Formula, Symmetry, Case, lab value, Theory, Remark, Calculated optical band gap energy [eV]
cadmium antimonide (CdSb), "Pbca, No. 61", geometry: r2SCAN-rVV10, band gap = 0.5 eV, "r²SCAN+rVV10 with independent particles and HSE06's gap, where absorption reaches 1 per μm", "by direct transitions alone, 0.35 eV above the indirect gap", 0.88